First-principles data

We ran DFT (LDA) on Sn₂SiGe₅ (#8) (biaxially strained by +3% in the (001) plane) and found that its minimum optical phonon frequency ω_min at the Γ point (imaginary modes negative) is 52.73 cm^-1.